DFT results

We ran MACE-MPA-0 (machine-learned potential) on FeSeS (Pmn2$_{1}$) and found that its cell volume (6 atoms) is 88.82 Å³ and its volume per atom is 14.80 Å³.
When CaZn$_{3}$O$_{4}$ (Amm2) is calculated with MACE-MPA-0+D3(BJ) (machine-learned potential), the cell volume V (16 atoms) is 222.6 Å³ and the volume per atom is 13.91 Å³.
We ran DFT (LDA) on ZrTiSn$_{2}$Te$_{8}$ (P2/m) and found that its cell volume V is 353.8 Å³ and its number of formula units Z is 1.
We ran SevenNet-0 (machine-learned potential) on nickel(II) chromate (Pnma) and found that its volume of the unit cell is 305.5 Å³ and its number of atoms in the cell is 24.
When Si$_{3}$As$_{2}$P (Amm2) is calculated with DFT-r2SCAN, the volume of the conventional unit cell (24 atoms) is 602.9 Å³ and the volume per atom is 25.12 Å³.
We ran DFT-r2SCAN on CaIr$_{2}$Si (I4$_{1}$/amd) and found that its unit cell volume (Z = 8) is 577.6 Å³.
When Au$_{2}$Ag$_{7}$In$_{2}$Sn (Amm2) is calculated with DFT-PBEsol, the unit-cell volume is 440.8 Å³, the number of atoms in the cell is 24 and the volume per atom is 18.36 Å³.
We ran DFT-PBEsol on Fe$_{3}$Co$_{2}$ (I4/mmm) and found that its cell volume V (Z = 2) is 110.0 Å³.
When WAlN$_{2}$ (Pmm2) is calculated with DFT (LDA), the volume of the conventional unit cell is 37.50 Å³ and the number of formula units Z is 1.
When Ca$_{2}$SnSe$_{3}$ (P$\bar{3}$m1) is calculated with DFT-r2SCAN, the cell volume (Z = 1) is 161.4 Å³ and the volume per atom is 26.91 Å³.
When Ba2SmInTe5 (Cmc21) is calculated with r²SCAN+D3, the conventional cell volume (36 atoms) is 1320 Å³.
When HgCdSeTe (Pmm2) is calculated with DFT-r2SCAN, the unit-cell volume is 129.1 Å³, the number of formula units Z is 1 and the volume per atom is 32.28 Å³.